{"compound": "monoclinic Cu1 K2 O10 Si4", "space_group": "#11", "method": "r2SCAN+U", "conventional cell volume (Z = 4) [Å³]": 961.5}
{"compound": "cubic Au1 Nb3", "space_group": "#223", "method": "r2SCAN meta-GGA", "conventional cell volume (Z = 2) [Å³]": 142.0}
{"compound": "tetragonal Hf4 W1", "space_group": "#87", "method": "HSE12s", "conventional cell volume (10 atoms) [Å³]": 215.4}
{"compound": "rhombohedral C2 Hf3", "space_group": "#166", "method": "PET-OMAD-S (machine-learned potential)", "conventional cell volume (hexagonal axes) [Å³]": 219.8, "number of formula units Z": 3}
{"compound": "tetragonal Be15 Ge16 P32 Tl1", "space_group": "#81", "method": "r2SCAN meta-GGA", "conventional cell volume (64 atoms) [Å³]": 1140}
{"compound": "delta-Al3Ni2", "method": "MACE-MPA-0 (machine-learned potential)", "conventional cell volume [Å³]": 69.25, "number of atoms in the cell": 5}
{"compound": "orthorhombic Cs2 Rb1 S2 Se2 Ta1", "space_group": "#42", "method": "PET-OMat-S (machine-learned potential)", "conventional cell volume (32 atoms) [Å³]": 1264, "volume per atom [Å³]": 39.50}
{"compound": "monoclinic C1 Hf1 N1 Zr1", "space_group": "#11", "method": "PW91", "conventional cell volume (8 atoms) [Å³]": 99.74}
{"compound": "orthorhombic N2 Ta1 Zn1", "space_group": "#59", "method": "r2SCAN meta-GGA", "conventional cell volume [Å³]": 117.4, "number of formula units Z": 2}
{"compound": "tetragonal Pd1 Ti1", "space_group": "#123", "method": "r2SCAN meta-GGA", "conventional cell volume (2 atoms) [Å³]": 31.31, "volume per atom [Å³]": 15.66}
{"compound": "MoSbS4", "space_group": "P63/mmc", "method": "r2SCAN+rVV10", "conventional cell volume [Å³]": 247.3, "number of atoms in the cell": 12}
{"compound": "CuIn3Sb2Te2", "space_group": "Fmm2", "method": "r2SCANh", "conventional cell volume (32 atoms) [Å³]": 1047}
{"compound": "hexagonal Ga2 Sb1", "space_group": "#194", "method": "rSCAN", "conventional cell volume (6 atoms) [Å³]": 131.8, "volume per atom [Å³]": 21.96}
{"compound": "GdScO3", "space_group": "Pnma", "method": "r2SCAN meta-GGA", "conventional cell volume (Z = 4) [Å³]": 250.2}
{"compound": "1T-Nb2CS2", "method": "r2SCAN+rVV10", "conventional cell volume (Z = 1) [Å³]": 83.70}
{"compound": "orthorhombic Al1 Ga4 N5", "space_group": "#44", "method": "r2SCAN+D3(BJ)", "conventional cell volume [Å³]": 221.6, "number of formula units Z": 2}
{"compound": "Rh2BeTe", "space_group": "P4/nmm", "method": "DFT (PBE)", "conventional cell volume [Å³]": 145.4, "number of atoms in the cell": 8, "volume per atom [Å³]": 18.17}
{"compound": "L11 PtPd", "space_group": "R-3m", "method": "DFT (PBEsol)", "conventional cell volume (hexagonal axes, Z = 3) [Å³]": 88.38}
{"compound": "orthorhombic Al1 Mg1 Sb1 Te1", "space_group": "#31", "method": "HSEsol", "conventional cell volume [Å³]": 246.6, "number of formula units Z": 2, "volume per atom [Å³]": 30.83}
{"compound": "monoclinic silicon dioxide", "space_group": "#8", "method": "DFT (PBE)", "conventional cell volume (72 atoms) [Å³]": 1390}
{"compound": "monoclinic Ge4 Mo2 Si2 W1", "space_group": "#12", "method": "SevenNet-l3i5 (machine-learned potential)", "conventional cell volume [Å³]": 267.8, "number of formula units Z": 2}
{"compound": "monoclinic Al6 Cu1 Ru2", "space_group": "#12", "method": "PET-MAD-S 1.6 (machine-learned potential)", "conventional cell volume [Å³]": 248.0, "number of formula units Z": 2}
{"compound": "orthorhombic copper(II) tantalate", "space_group": "#65", "method": "r2SCAN meta-GGA", "conventional cell volume [Å³]": 415.5, "number of atoms in the cell": 36}
{"compound": "orthorhombic Al2 Ge1 O5", "space_group": "#63", "method": "DFT (PBEsol)", "conventional cell volume (32 atoms) [Å³]": 318.6}
{"compound": "LiGdCu8Sb6F48", "space_group": "Fm-3m", "method": "r2SCAN meta-GGA", "conventional cell volume [Å³]": 4204, "number of formula units Z": 4, "volume per atom [Å³]": 16.42}
{"compound": "rhombohedral scandium trifluoride", "space_group": "#167", "method": "r2SCAN+U+rVV10", "conventional cell volume (hexagonal axes) [Å³]": 340.1, "number of atoms in the cell": 24}
{"compound": "orthorhombic Ag3 Au1 Ti3", "space_group": "#65", "method": "DFT (PBEsol)", "conventional cell volume [Å³]": 459.1, "number of formula units Z": 4}
{"compound": "tetragonal Ge1 Si1 Sn2", "space_group": "#115", "method": "DFT (PBE)", "conventional cell volume [Å³]": 115.4, "number of formula units Z": 1}
{"compound": "Heusler TiNi2Ga", "space_group": "#225", "method": "r2SCAN meta-GGA", "conventional cell volume (Z = 4) [Å³]": 198.6, "volume per atom [Å³]": 12.41}
{"compound": "Hg4SSeTe2", "space_group": "R3m", "method": "r2SCAN meta-GGA", "conventional cell volume (hexagonal axes) [Å³]": 757.1, "number of atoms in the cell": 24}
{"compound": "CdSnAs", "space_group": "R-3m", "method": "r2SCAN+rVV10", "conventional cell volume (hexagonal axes, Z = 6) [Å³]": 520.6, "volume per atom [Å³]": 28.92}
{"compound": "rhombohedral Ge1 Mg4 Si1", "space_group": "#166", "method": "r2SCAN meta-GGA", "conventional cell volume (hexagonal axes) [Å³]": 384.5, "number of formula units Z": 3}